First-principles data

With r2SCAN, we obtain for the (100) surface of NiPt3Si4 (space group P21/m) (ending in half a plane of Si over 2 Si) a work function of 5.0 eV. Calculations on IrErGe(101) (space group Pnma, No. 62) with r2SCAN yield a work function of 3.2 eV. With r2SCAN, we obtain for FeMnTiGe(110) (space group F-43m, No. 216) (FeMnTiGe termination above FeMnTiGe) a work function of 4.3 eV.